First-principles data

With DFT (r2SCAN), we obtain for orthorhombic PtP₂ in Pnnm, No. 58 a ⟨q_Bader⟩(Pt) of -0.17 e and a ⟨q_Bader⟩(P) of 0.09 e.
Calculations on hexagonal Cu₇P₁₂S₉Br₇ in P6₃mc, No. 186 with DFT (r2SCAN) yield a ⟨q_Bader⟩(Cu) of 0.50 e, a ⟨q_Bader⟩(P) of 0.49 e, a ⟨q_Bader⟩(S) of -0.61 e and a ⟨q_Bader⟩(Br) of -0.56 e.
With r2SCAN+rVV10, we obtain for monoclinic U₂Se₃S in C2/m, No. 12 a ⟨q_Bader⟩(U) of 2.02 e, a ⟨q_Bader⟩(Se) of -0.97 e and a ⟨q_Bader⟩(S) of -1.12 e.
Calculations on trigonal MgLaTlBr₆ in P3̄1c, No. 163 with r2SCAN+rVV10 yield a ⟨q_Bader⟩(Tl) of 0.73 e, a ⟨q_Bader⟩(La) of 2.03 e, a ⟨q_Bader⟩(Mg) of 1.72 e and a ⟨q_Bader⟩(Br) of -0.74 e.
Calculations on monoclinic NiLi₃NaTeO₆ in C2, No. 5 with r2SCAN+U yield a ⟨q_Bader⟩(Na) of 0.85 e, a ⟨q_Bader⟩(Li) of 0.91 e, a ⟨q_Bader⟩(Ni) of 1.29 e, a ⟨q_Bader⟩(Te) of 3.34 e and a ⟨q_Bader⟩(O) of -1.37 e.
Calculations on monoclinic BiBaSe₃ in C2/m, No. 12 with r2SCAN+rVV10 yield a ⟨q_Bader⟩(Ba) of 1.49 e, a ⟨q_Bader⟩(Bi) of 1.11 e and a ⟨q_Bader⟩(Se) of -0.87 e.
With DFT (r2SCAN), we obtain for monoclinic Pt₃ZrSi₂ in C2/m, No. 12 a ⟨q_Bader⟩(Zr) of 1.84 e, a ⟨q_Bader⟩(Pt) of -1.36 e and a ⟨q_Bader⟩(Si) of 1.12 e.
Calculations on C2H10F10N2Np2 in C2/c with r2SCAN+rVV10 yield a ⟨q_Bader⟩(N) of -1.16 e, a ⟨q_Bader⟩(H) of 0.35 e, a ⟨q_Bader⟩(Np) of 2.85 e, a ⟨q_Bader⟩(C) of 0.30 e and a ⟨q_Bader⟩(F) of -0.75 e.